When tetragonal TiRh5P (P4/mmm) is calculated with r²SCAN, the elastic constant C11 is 375 GPa, the elastic constant C12 is 191 GPa, the elastic constant C13 is 180 GPa, the elastic constant C33 is 378 GPa, the elastic constant C44 is 115 GPa and the elastic constant C66 is 180 GPa. We ran r2SCAN+rVV10 on triclinic C11H8BrNO3 (P-1) and found that its elastic constant C45 is 0.1 GPa, its elastic constant C46 is -4.7 GPa and its elastic constant C56 is 1.2 GPa. When monoclinic Ba7B4Se13 (C2/c) is calculated with r2SCAN+rVV10, the elastic constant C46 is -0.5 GPa. When BaAu2As2 (P21/m) is calculated with r²SCAN, the elastic constant C44 is 37.8 GPa, the elastic constant C55 is 34.0 GPa, the elastic constant C66 is 21.8 GPa, the elastic constant C15 is -6.1 GPa, the elastic constant C25 is 2.4 GPa and the elastic constant C35 is 1.7 GPa. When Sn(SO4)2 (P21/c) is calculated with r²SCAN, the elastic constant C44 is 8.6 GPa, the elastic constant C55 is 34.4 GPa, the elastic constant C66 is 37.1 GPa, the elastic constant C15 is -6.0 GPa, the elastic constant C25 is 3.4 GPa and the elastic constant C35 is -5.7 GPa. We ran r²SCAN on Zr2Fe3Ni4 (C2/m) and found that its elastic constant C11 is 282 GPa, its elastic constant C12 is 111 GPa, its elastic constant C13 is 82.1 GPa, its elastic constant C22 is 290 GPa, its elastic constant C23 is 100 GPa and its elastic constant C33 is 312 GPa. We ran r2SCAN+rVV10 on orthorhombic BaInAsO (Pmc21) (remark: elastically unstable) and found that its elastic constant C11 is 90.9 GPa, its elastic constant C12 is 46.8 GPa, its elastic constant C13 is 11.8 GPa, its elastic constant C22 is 64.5 GPa, its elastic constant C23 is 24.6 GPa and its elastic constant C33 is 105 GPa. When cubic Sr3Ni4Sn4 (I-43m) is calculated with r²SCAN, the elastic constant C11 is 110 GPa, the elastic constant C12 is 50.8 GPa and the elastic constant C44 is 40.8 GPa. We ran r2SCAN+rVV10 on monoclinic Ti2TeS6 (C2/m) and found that its elastic constant C46 is 25.2 GPa. We ran r²SCAN on Pb3ZrTi2O9 (Cm) and found that its elastic constant C44 is 69.3 GPa, its elastic constant C55 is 25.5 GPa, its elastic constant C66 is 44.9 GPa, its elastic constant C15 is 32.1 GPa, its elastic constant C25 is -11.8 GPa and its elastic constant C35 is 34.1 GPa. We ran r²SCAN on monoclinic La2C2Te (C2/c) and found that its elastic constant C46 is -19.9 GPa. We ran r2SCAN+rVV10 on triclinic SnS (P-1) and found that its elastic constant C44 is 17.0 GPa, its elastic constant C55 is 16.3 GPa, its elastic constant C66 is 14.0 GPa, its elastic constant C14 is 6.5 GPa, its elastic constant C15 is 2.0 GPa and its elastic constant C16 is -1.5 GPa. We ran r²SCAN on monoclinic RbLi7Si2O8 (C2/m) and found that its elastic constant C46 is 2.4 GPa. When monoclinic Na5OsO6 (C2/m) is calculated with r²SCAN, the elastic constant C44 is 35.8 GPa, the elastic constant C55 is 47.0 GPa, the elastic constant C66 is 51.6 GPa, the elastic constant C15 is 11.7 GPa, the elastic constant C25 is 0.5 GPa and the elastic constant C35 is 2.6 GPa. We ran r²SCAN on C15 ZrMo2 (Fd-3m) and found that its elastic constant C11 is 266 GPa, its elastic constant C12 is 161 GPa and its elastic constant C44 is 66.6 GPa. We ran r2SCAN+rVV10 on C13H11Cl2NO2S (P-1) and found that its elastic constant C11 is 32.7 GPa, its elastic constant C12 is 5.1 GPa, its elastic constant C13 is 6.0 GPa, its elastic constant C22 is 20.5 GPa, its elastic constant C23 is 8.8 GPa and its elastic constant C33 is 20.2 GPa.